r²SCAN predicts that the (001) facet of Bi2Te2O5(TeO3)2 (space group P21/c) (top layer O, then a half layer of Te4O2 and O, from the bulk band edges) has a conduction band minimum below the vacuum level of 2.22 eV.
r2SCAN+rVV10 gives Cs2Li2PaSe4 (space group C2/m) a Pugh's ductility index (B/G) of 1.75, a vl of 3.26 km s⁻¹, a transverse speed of sound of 1.86 km s⁻¹, a Debye sound velocity vD of 2.06 km s⁻¹, a TD of 199 K and a minimum lattice thermal conductivity κ_min of 0.41 W/mK.
r²SCAN gives Sc3Cu4Ge2 (space group P-62m) a heat of formation of -0.56 eV per atom.
an optimally tuned hybrid with spin-orbit coupling gives BiSbS3 (space group Pnma) a calculated energy band gap of 1.37 eV.
r²SCAN predicts that Sr2ZnAl3 (space group Cm) has a ρλ product along the least favorable axis of 31.8 ×10⁻¹⁶ Ω m².
GGA-PBEsol predicts that Ba4SiGe3 (space group Cm) (remark: without LO-TO splitting) has a top zone-centre optical mode of 268 1/cm.
r²SCAN gives V3Rh5Pd (space group P63/mcm) a size of the Pd NMR quadrupolar coupling CQ of 60.6 MHz and a maximum palladium nuclear quadrupole resonance (NQR) frequency of 18.2 MHz.
PBE0 gives Ba5(BO3)3Cl (space group C2221) a calculated direct band gap of 6.21 eV, a mass per unit volume of 4.823 g cm⁻³ and an energy above the convex hull of competing phases of -11 meV atom⁻¹.
r2SCAN+rVV10 gives the (010) surface of Na2PtS2 (space group Cmc21) a γ_surf of 0.72 J m⁻².
phonons at Γ and the response to a field (r2SCAN) gives BeZnSi2As4 (space group I-4) a static dielectric constant εs (AMSET input) of 11.6 and an effective energy of the polar optical phonons of 43 meV.
r²SCAN gives Y4Rh3In (space group P4/mmm) a density of electronic states at εF of 0.55 per eV per atom.
r²SCAN gives the (110) surface of La5Ge2C2 (space group Pbam) (ending in Ge over 2 La and, on the other side, ending in La over Ge) an average surface formation energy of 0.90 J m⁻² and a half the trace of the mean surface stress tensor (tensile positive) of 1.0 N/m.
r²SCAN gives Na2Mg2AsP (space group P4mm) a maximum phonon frequency of 365 1/cm, an ωLO,max at Γ of 357 1/cm, an average phonon frequency ⟨ω⟩ of 187 1/cm, a first-moment Debye temperature of 359 K, a largest phonon band gap of 0 1/cm and a zero-point vibrational energy (ZPVE) of 34.8 meV atom⁻¹.
r2SCAN+rVV10 gives BaAg2SiTe2S2 (space group C2) an electron effective mass m* of 0.59 mₑ.
r²SCAN gives Hf2ZrNi2Pt2As4 (space group Pm) a calculated energy band gap of 0.00 eV.
r2SCAN+rVV10 predicts that AgBr(100) with a KBr(100) overlayer has a W_sep of 0.312 J m⁻², a shortest interatomic distance across the interface of 2.85 Å and an interfacial dipole energy of -0.767 eV.
r²SCAN gives CePd2As2 (space group I4/mmm) a calculated energy band gap of 0.00 eV.
HSE predicts that Se vacancy in K2GeSe3 (space group P-1) (site 2i at 0.37 0.81 0.92) (remark: further charges may be stable) has a (+2/+1) double donor level above the valence band of 0.32 eV, a (+2/+1) double donor level below the conduction band of 2.34 eV, a (+1/0) donor level above the valence band of 0.72 eV and a (+1/0) donor level below the conduction band of 1.94 eV.
r2SCAN+rVV10 predicts that hexagonal GaN(11-20) with a rhombohedral LaAlO3(01-12) overlayer has a shortest interatomic distance across the interface of 1.87 Å.
r2SCAN shifted to the HSE06 gap predicts that Sr2V2O4(SeO3)3 (space group P21/c) has a direct optical absorption onset E_onset at 1 μm⁻¹ of 4.34 eV, a calculated energy difference ΔE (absorption onset minus band gap) of 0.35 eV, a direct optical absorption onset E_onset at 10 μm⁻¹ of 4.71 eV, an α_dir(589 nm) of 0.00 per μm and an ideal solar conversion efficiency of a 0.5 micron thick PV cell without phonon-assisted absorption of 0.0 %.
r2SCAN+rVV10 gives AgCuS(110) with a PrScO3(101) overlayer, lattice match 2 a W_sep of 1.15 J m⁻², a shortest interatomic distance across the interface of 2.03 Å and an interfacial dipole energy of -1.50 eV.
GGA-PBEsol gives Ti5NbCo4 (space group P4/mmm) a transverse elastic wave velocity in the polycrystal of 2.425 km s⁻¹ and a Debye characteristic temperature from elastic data of 341.9 K.
r²SCAN gives TlY2F7 (space group Cmmm) a NN Y–F separation of 2.18 Å and a NN Tl–F separation of 3.02 Å.
r2SCAN+rVV10 predicts that Sb3Te5 (space group R-3m) has a net magnetization of 0.00 μ_B/atom.